Simulation summary

Formula  Space group  System  Theory  Remark  Result
Li₃TaS₃Te  R3m  -  r2SCAN  -  lowest optical phonon frequency at Γ (imaginary shown as negative) 59.42 cm-1; average high-frequency dielectric constant 3.250; static refractive index n(0) averaged over directions 1.803; birefringence Δn (ne − no) 0.085
Cs₂KSrPb₂Po(CO₃)₂F₃  P3m1  -  HSE06  without spin-orbit coupling  theoretical electronic band gap 1.63 eV
Rb₂Mn(HPO₄)(H₂PO₄)F₂  P2₁  -  r²SCAN+U  -  dNN(H–O) 1.00 Å; dNN(P–O) 1.51 Å; dNN(Mn–F) 1.85 Å; dNN(Rb–F) 2.82 Å
PuZnPO  R-3m  -  r2SCAN  -  hull distance 0.0 meV atom⁻¹; E_coh 4.62 eV atom⁻¹; volumetric mass density 8.55 g/cm^3; energy of formation including the spin-orbit interaction -1.862 eV atom⁻¹
CsKCdI4  P21/m  -  r²SCAN+rVV10  -  electric field gradient Vzz at Cs -3.08 ×10²¹ V/m²; Cs-site field-gradient asymmetry parameter 0.55; modulus of the cesium nuclear quadrupole coupling e²Qq/h 0.256 MHz; highest Cs NQR frequency 0.053 MHz; electric field gradient Vzz at K -0.80 ×10²¹ V/m²; K-site field-gradient asymmetry parameter 0.62
La3Ga  Pm-3m  -  r2SCAN  -  electric field gradient Vzz at La 16.5 ×10²¹ V/m²; La-site field-gradient asymmetry parameter 0.00; modulus of the lanthanum nuclear quadrupole coupling e²Qq/h 82.1 MHz; highest La NQR frequency 17.6 MHz; electric field gradient Vzz at Ga 0.00 ×10²¹ V/m²
C₈H₃F₂NO  P2₁2₁2₁  -  r²SCAN+rVV10  -  volume per atom 10.6 A^3/atom
Ba₂ScZrSe₆  Fm-3m  -  r²SCAN+rVV10  -  D(EF) 0.36 per eV per atom
Cs₂KMoCl₆  Fm-3m  -  HSE06  -  lattice parameter a 10.92 Å; volumetric mass density 3.132 g/cm^3; average nearest-neighbor distance ⟨dNN⟩ 2.790 Å
IrAuIn₄  P4/mmm  -  r2SCAN  -  hyperbolic bandwidth 0.00 eV; average interband ε₂ between 800 and 2500 nm 27
cubic LiCl(100)/orthorhombic K₂S₃(010)  -  -  r²SCAN+rVV10 with HSE06 band edges  -  valence band offset ΔEv (positive if lower in K₂S₃) -3.16 eV; conduction band offset ΔEc (positive if lower in K₂S₃) 2.37 eV
GeSi₁₅  P-1  -  r2SCAN  -  mh* (11° from c) 0.32 m0; hole effective mass at 21° from the normal to the ac plane 0.32 m0; m* of holes at 37° from the a-axis 0.33 m0
Sr₂MnSnCl₈  P2/m  -  r²SCAN+U+rVV10  -  mean Bader atomic volume of strontium 18.7 Å³; mean Bader atomic volume of manganese 11.7 Å³; mean Bader atomic volume of tin 23.1 Å³; mean Bader atomic volume of chlorine 33.6 Å³
Mg2Ge  P4/nmm  Cd substituting for Mg (12-fold site), 1 in 16  HSE06  -  density of states N(E) averaged over approximately EF ± 0.4 eV 0.198 states/eV per atom
(331) Heusler alloy Ru₂TiGe surface  -  -  r²SCAN+rVV10  -  work function 4.37 eV
(101) Sr₂Bi₄Ti₅O₁₈ surface  P1  -  r2SCAN  -  surface formation energy 1.15 J/m^2
Sr₂CaPt₇Si₂  R-3m  -  r2SCAN  -  Im ε_inter at ħω = 0.5 eV 56; Im ε_inter at ħω = 0.75 eV 46; Im ε_inter at ħω = 1 eV 36; Im ε_inter at ħω = 1.25 eV 36; Im ε_inter at ħω = 1.5 eV 25; Im ε_inter at ħω = 2 eV 11
La₃PtGa₃  Imm2  -  r2SCAN  -  avg. Bader charge (La) 1.36 e; avg. Bader charge (Pt) -1.56 e; avg. Bader charge (Ga) -0.84 e
RuPt  R-3m  (10-11) surface, 4.7 Å film  HSE06  -  work function 5.37 eV
ZrTiS₄  P-3m1  -  r²SCAN+rVV10  -  electron DOS effective mass 2.8 m0; effective DOS Nc (T = 300 K) 1.2e+20 per cm³; CB1–CB2 separation 0.26 eV; hole effective mass mp* 0.69 m0; density of states effective mass of holes 2.6 m0; NV (300 K) 1.1e+20 per cm³
KAgSc₂Br₈  P2/m  -  HSE06  -  theoretical electronic band gap 3.17 eV
SrCu₃Mn₄O₁₂  Im-3  -  r²SCAN+U  -  magnetic moment on the copper atom -0.64 μB; magnetic moment on the manganese atom 2.62 μB; magnetic moment on the oxygen atom -0.08 μB
K2VS3  P-1  -  r²SCAN+rVV10 shifted to the HSE06 gap  -  zero-frequency electronic refractive index 2.15; high-frequency dielectric constant ε∞ 4.62; refractive index at a wavelength of 589 nm 2.39; Δn(λ → ∞) 0.315; optical anisotropy Δn (589 nm) 0.551; direct optical absorption onset E_onset at 1 μm⁻¹ 2.17 eV
Ga₃Ge  Fm-3m  -  r²SCAN+rVV10  doubtful: the k-mesh, or the interpolation on it, may be too coarse  density of states N(E) averaged over approximately EF ± 0.2 eV 0.343 states/eV per atom; avg. Fermi velocity vF 13.78 10⁵ m/s
Al₂(CN₂)₃  C2/m  -  r2SCAN  -  volume per atom 10.6 A^3/atom
SiNF  Pmn2₁  for T = 600 K  r²SCAN+rVV10  -  phonon frequency below which 50% of the heat is carried 341 cm-1; phonon frequency below which 90% of the heat is carried 617 cm-1
Na₂TaBiO₆  R3  (10-10)-plane biaxial strain: +1.6%, cell clamped out of plane  PBEsol  -  lowest optical phonon frequency at Γ (imaginary shown as negative) 52.42 cm-1; average high-frequency dielectric constant 6.348; static refractive index n(0) averaged over directions 2.519
distrontium cerate  Pbam  -  r²SCAN shifted to the HSE06 gap  -  zero-frequency electronic refractive index 1.93; high-frequency dielectric constant ε∞ 3.73; refractive index at a wavelength of 589 nm 1.98; Δn(λ → ∞) 0.045; optical anisotropy Δn (589 nm) 0.053; constringence 29
ScTiSb  P4/nmm  -  r2SCAN  -  antimony 5p occupation number per atom 3.9; occupied Sb 5p band center relative to the Fermi level -3.62 eV
Co₃ZnC  Pm-3m  -  HSE06  doubtful  lowest optical phonon frequency at Γ (imaginary shown as negative) 158.4 cm-1
YGa3N4  Cm  -  HSE06  -  theoretical electronic band gap 2.51 eV
K₂HfF₄BrCl  Cm  -  PET-MAD-S 1.6 (machine-learned potential)  -  Debye temperature (elastic) 211.1 K